r2SCAN+rVV10 gives Rh (001) deposited on BeO (11−20) (wurtzite structure) (remark: this method failed a lab check: a work of adhesion's change between two substrates) a W_sep of 1.03 J m-2, a work of adhesion (limited to the metal's work of cohesion) of 1.03 J m-2 and an equilibrium contact angle of 132 degrees. PBEsol gives Nb8Ta3W (space group C2/m) an incompressibility of 198 GPa. r2SCAN+SOC predicts that tin incorporated on the aluminum sublattice in orthorhombic Y3AlC3 (space group Pmma) (1 in 4) (remark: doubtful: it includes the strain energy of another functional's geometry) has a ΔE_sub of -0.18 eV. r2SCAN+rVV10 predicts that amorphous Si87C6O7 (at.%, density 2.470 g/cm³) (remark: a learned potential made the glass; this method failed its lab check; its conductivities tend to be low) has a kAF (T = 600 K) of 0.796 W m⁻¹ K⁻¹.